- Ag2Cu2BiSb [P-4m2, #115]: HISS unit cell volume (Z = 1) 122.3 Å³
- In4Al2AsPSb4 [C2, #5]: r2SCAN unit cell volume (24 atoms) 725.8 Å³
- Ta2Ru2IrCo3 [C2/m, #12]: PBEsol unit cell volume 210.8 Å³, number of atoms in the cell 16
- Ta5W2 [C2/m, #12]: HSE06 unit cell volume (14 atoms) 243.1 Å³
- HP-clinoenstatite MgSiO3: PET-MAD-S 1.6 (machine-learned potential) unit cell volume 402.5 Å³, number of atoms in the cell 40
- BaCaSn2O6 [P4/mmm, #123]: PBE unit cell volume (10 atoms) 143.5 Å³, volume per atom 14.35 Å³
- TiGeSi [P2/c, #13]: PBE unit cell volume (12 atoms) 182.0 Å³
- GeC [Imm2]: LDA unit cell volume 163.1 Å³, number of atoms in the cell 12
- Ag8In8Te7Se8I [C2]: HSEsol unit cell volume 1939 Å³, number of formula units Z 2, volume per atom 30.30 Å³
- Rh6NiPt [Cmmm]: HSE03 (remark: doubtful) unit cell volume 218.2 Å³, number of formula units Z 2
- Al4Co5 [I4/mmm, #139]: MACE-MPA-0 (machine-learned potential) unit cell volume (18 atoms) 213.1 Å³
- Mo4W5 [P-3m1]: EAM (force field) unit cell volume 143.1 Å³, number of formula units Z 1